Calculated properties

Calculations on Cr3Ge in Pm-3m with GGA-PBEsol yield a unit cell volume (4 atoms) of 47.29 Å³.
With PET-OMat-S (machine-learned potential), we obtain for NiPd2Co in P-6m2 a unit cell volume (4 atoms) of 53.35 Å³.
Calculations on W3MoTe3Se5 in Pm with PBE+D3(BJ) yield a unit cell volume (12 atoms) of 263.9 Å³ and a volume per atom of 21.99 Å³.
Calculations on TaP in P-6m2 with MACE-MPA-0 (machine-learned potential) yield a unit cell volume of 30.89 Å³ and a number of formula units Z of 1.
With GGA-PBE, we obtain for LiPt3 in Pm-3m a unit cell volume of 58.40 Å³, a number of formula units Z of 1 and a volume per atom of 14.60 Å³.
With MACE-MPA-0 (machine-learned potential), we obtain for Ba2HgGa2O6 in R-3m a unit cell volume (hexagonal axes, Z = 3) of 593.5 Å³.
With r²SCAN, we obtain for RhAl in P4mm a unit cell volume (Z = 4) of 109.1 Å³.
With r²SCAN, we obtain for MnCoP2 in Pmc21 a unit cell volume of 93.44 Å³, a number of formula units Z of 2 and a volume per atom of 11.68 Å³.
Calculations on PbCdTe2 in R3m with revPBE yield a unit cell volume (hexagonal axes) of 522.7 Å³, a number of atoms in the cell of 12 and a volume per atom of 43.56 Å³.
Calculations on NaPt2S3 in R-3m with r²SCAN yield a unit cell volume (hexagonal axes, Z = 6) of 740.1 Å³.
Calculations on CuSbPCl in P3m1 with MACE-MPA-0+D3(BJ) (machine-learned potential) yield a unit cell volume (Z = 1) of 78.55 Å³.
Calculations on Bi17Te2 in R-3m with r2SCAN+rVV10 yield a unit cell volume (hexagonal axes, Z = 3) of 2005 Å³ and a volume per atom of 35.17 Å³.
With GGA-PBEsol, we obtain for Li3SbTe4 in I-42m a unit cell volume (Z = 2) of 498.7 Å³ and a volume per atom of 31.17 Å³.
With r²SCAN, we obtain for SrAlNbO5 in C2/c a unit cell volume (32 atoms) of 425.0 Å³.
Calculations on Ca3Ag2Al4 in C2/m with r²SCAN yield a unit cell volume of 408.2 Å³, a number of atoms in the cell of 18 and a volume per atom of 22.68 Å³.
With GGA-PBEsol, we obtain for SnPbGe2Si8 in P1 a unit cell volume of 273.2 Å³ and a number of atoms in the cell of 12.